Simulation summary

film of hexagonal VB2(10-11) on trigonal CaCd2As2(0001) / r2SCAN+rVV10 (remark: this method failed a lab check: work of separation) / work of separation 1.16 J/m²
hexagonal Nd3NaGeS7 [P63] / DFT (r2SCAN) / rms thermal displacement of S atoms parallel to c at 298 K 0.090 angstrom / root mean square atomic displacement (S, ⊥ c, 298 K) 0.089 angstrom
AgBSe2 [C2/c], electrons / r2SCAN + SOC / thermopower at room temperature for a doping level of 1e+18 cm⁻³ -558 uV/K / thermopower at room temperature for a doping level of 1e+19 cm⁻³ -361 uV/K / thermopower at room temperature for a doping level of 1e+20 cm⁻³ -176 uV/K / thermopower at room temperature for a doping level of 1e+21 cm⁻³ -60 uV/K
monoclinic Sn2Ga2Zn2Sb5As [C2] / DFT (r2SCAN) / ΔHf -0.13 eV atom⁻¹
orthorhombic CuGeO3 [Pmma] / r2SCAN+rVV10 / electric field gradient (EFG) Vzz at copper nuclei -11.7 ×10²¹ V/m² / Cu quadrupolar asymmetry parameter ηQ 0.16 / absolute value of the nuclear quadrupole coupling constant of copper 62.1 MHz / frequency of the uppermost Cu NQR line 31.2 MHz / electric field gradient (EFG) Vzz at germanium nuclei -3.67 ×10²¹ V/m² / Ge quadrupolar asymmetry parameter ηQ 0.14
rhombohedral Sn2S3O12 [R-3] / r2SCAN+rVV10 / E above hull 24 meV atom⁻¹ / atomization energy per atom 4.46 eV atom⁻¹ / density 3.83 g cm⁻³ / formation energy E_f calculated with spin–orbit coupling (SOC) -1.500 eV atom⁻¹
Zr4AgSnC2 [P-6m2] / DFT (PBEsol) (remark: without LO-TO splitting) / maximum zone-center phonon frequency (no LO-TO splitting) 569 cm-1
triclinic TiIn2KCl6 [P-1] / r2SCAN+U+rVV10 / electron DOS effective mass 3.4 m0 / NC (300 K) 1.6e+20 cm^-3 / ΔE to next CB (same spin) 0.00 eV / exchange splitting between the conduction band minima of the two spin channels 0.61 eV / mh 2.3 m0 / mh* (DOS) 2.1 m0
rhombohedral cesium hexafluorobromate(V) (CsBrF6) [R-3m], (11-20) face, 5.8 Å film / PBEsol+D3 (remark: doubtful: it includes the strain energy of another functional's geometry) / γ_surf 0.22 J/m²
cubic ZnMg3Se4 [P-43m], Se self-interstitial / r2SCAN+rVV10 with HSE06 band edges / ZPL energy for hole capture by the -2 charge state 2.22 eV / lattice relaxation energy for hole capture by the -2 charge state 0.64 eV / emission peak energy for radiative hole capture in charge state -2 1.57 eV / emission linewidth at room temperature for hole capture by the -2 charge state 0.44 eV
Au2InGa2 [P63/mmc], (10-11) surface, ending in Ga over Ga / DFT (r2SCAN) / work function Φ 4.20 eV
rhombohedral Sn2CaP2 [R-3m] / r2SCAN+rVV10 / real dielectric function ε1(633 nm) 16 / optical dielectric constant (imaginary part, 633 nm) 12
rhombohedral Pt3Ba8S [R-3m] / r2SCAN+rVV10 / Ba 5p PDOS per atom integrated over occupied states 6.0 / occupied Ba 5p band center relative to the Fermi level -14.31 eV / Pt 5d PDOS per atom integrated over occupied states 9.5 / occupied Pt 5d band center relative to the Fermi level -3.08 eV / S 3p PDOS per atom integrated over occupied states 5.5 / occupied S 3p band center relative to the Fermi level -3.76 eV
monoclinic La2CaSe4 [P2/m], at 300 K / r2SCAN+rVV10 / phonon thermal conductivity (κph) 2.9 W/m·K / isotopically pure lattice thermal conductivity 3.0 W/m·K / polycrystalline lattice thermal conductivity (100 nm grain size) 2.1 W/m·K / thermal diffusivity of the lattice 2.3 mm²/s / constant-volume heat capacity 1.28 MJ/(m³ K) / specific-heat-weighted anharmonic phonon linewidth in percent of frequency 1.5
Y2(CO3)3 [I213], Co on Y's site / r2SCAN with HSE06 band edges (remark: further charges may be stable) / zero-phonon line for electron capture in charge state +1 5.82 eV / E_rel (e⁻ capture at q = +1) 0.93 eV / peak photon energy emitted if electron capture by the +1 charge state is radiative 4.90 eV / 300 K emission peak width (FWHM) for capture of a CBM electron by the +1 charge state 0.72 eV
trigonal IrPtCaO6 [P-31c] / DFT (r2SCAN) / absolute value of the nuclear quadrupole coupling constant of oxygen 5.18 MHz / frequency of the uppermost O NQR line 1.40 MHz
monoclinic CrGdBr6 [C2] / r2SCAN+U+rVV10 / electric field gradient (EFG) Vzz at gadolinium nuclei 5.64 ×10²¹ V/m² / Gd quadrupolar asymmetry parameter ηQ 0.34 / absolute value of the nuclear quadrupole coupling constant of gadolinium 173 MHz / frequency of the uppermost Gd NQR line 88.3 MHz / electric field gradient (EFG) Vzz at chromium nuclei -0.61 ×10²¹ V/m² / Cr quadrupolar asymmetry parameter ηQ 0.46
Cr2N [P-31m] / DFT (PBE) / ΔHf -0.39 eV atom⁻¹; vs experiment: formation enthalpy = -125.52 kJ/mol (single crystal, 298.15 K, adopted from combustion calorimetry and nitrogen equilibrium pressures)
rhombohedral Ni2PdCo [R3m] / EAM (force field) / single-crystal elastic constant C44 44.12 GPa / ν_VRH 0.342 / polycrystalline longitudinal elastic wave velocity vl 4.792 km/s / shear sound speed (polycrystalline) 2.348 km/s / Debye temperature from elastic constants 341.4 K
hexagonal strontium chlorovanadate (Sr5V3O12Cl) [P63/m] / DFT (r2SCAN) / CBM effective mass 14.00 m0
CrGeSbO6 [P42nm] / r2SCAN+U / absolute value of the nuclear quadrupole coupling constant of germanium 12.5 MHz / frequency of the uppermost Ge NQR line 2.07 MHz / electric field gradient (EFG) Vzz at antimony nuclei -5.12 ×10²¹ V/m² / Sb quadrupolar asymmetry parameter ηQ 0.12 / absolute value of the nuclear quadrupole coupling constant of antimony 67.2 MHz / frequency of the uppermost Sb NQR line 20.1 MHz
In3Se4 [Fd-3m] / DFT (r2SCAN) / average volume per atom 27.7 Å^3/atom
La(CuxRh1−x)2Si2 (x = 0.75) [I4/mmm], random solid solution / DFT (r2SCAN) / average Cu–Si nearest-neighbor distance 2.43 angstrom / average Rh–Si nearest-neighbor distance 2.42 angstrom
tetragonal CuMg2Sc3 [P4/mmm] / DFT (r2SCAN) / stiffness matrix element C11 107 GPa / stiffness matrix element C12 26.0 GPa / stiffness matrix element C13 51.1 GPa / stiffness matrix element C33 62.6 GPa / stiffness matrix element C44 54.8 GPa / stiffness matrix element C66 29.0 GPa